Simulation summary

Within r2SCAN+U, KFeTi3O8 (Cm) is found to have a net moment of 0.00 μB/atom.

Within DFT-PBE, NpRh2Si2 (I4/mmm) is found to have an energy of formation of -0.79 eV/atom.

LaAuSn (P-62m) was studied in DFT (r2SCAN), where its volume equals 25.9 Å³/atom.

Within DFT-PBE, Ru4Pt (P-3m1) is found to have a density of 14.06 g/cm³, a mean distance to the nearest neighbour of 2.654 Å, a lattice constant a of 2.731 Å, a lattice constant c of 21.91 Å and a mean distance from the Pt site to its 12 nearest neighbours of 2.787 Å.

CsMoO2(AsO4) (Fddd) was studied in DFT (r2SCAN), where its density equals 4.41 g/cm³, its energy above competing phases equals 3 meV/atom and its cohesive energy equals 4.78 eV/atom.

Within DFT (r2SCAN), TiZnGa2 (P42/mmc) is found to have a net moment of 0.00 μB/atom.

hexagonal close-packed La ((10-10)-plane biaxial strain: -2.25%) was studied in revTPSS, where its calculated band gap equals 0.00 eV. In the lab, unstrained La (fcc, Fm-3m) shows a band gap of 0 eV (a metal, no gap).

Within GW (G0W0 from PBE), ScGaAlN3 (P3m1) (on the lattice of ScInAlN3) is found to have a calculated smallest direct gap of 3.128 eV.

A sheet of SnSSe (Cm) (1 layer) was studied in PET-OMAD-S+D3(BJ) (machine-learned potential), where its cleavage energy equals 0.54 J/m2.

Within revTPSS, HfTa2Nb2N5 (I4mm) (+1.6% biaxial (001) strain at constant perpendicular cell length) is found to have a calculated band gap of 0.00 eV.

RbMnCl4 (P21/c) was studied in r2SCAN+U+rVV10, where its largest atomic moment equals 3.78 μB, its magnetisation equals 0.29 T and its lead of parallel spins over the best other order equals 2 meV per magnetic atom.

Within DFT-PBEsol, a two-dimensional structure of YCI (+0.75% uniaxial strain along the shortest lattice vector) is found to have a work function of 4.46 eV.

Within r2SCAN, of the electrons alone, at long wavelengths, Be2AlF7 (R-3) is found to have a birefringence of 0.006 and a refractive index of 1.319.

Ba2LaAuO6 (C2/m) was studied in DFT (r2SCAN), where its energy of formation equals -2.26 eV/atom.

Dy4Rh3Pd2Bi4 (P-43m) was studied in DFT (r2SCAN), where its density equals 11.17 g/cm³ and its states at Fermi level equals 0.684 per eV per atom.

NbI4 (Cc) was studied in r2SCAN+rVV10, where its energy of formation equals -0.53 eV/atom. Experimentally, NbI4 (Cmc21) has a formation enthalpy of -260 kJ/mol.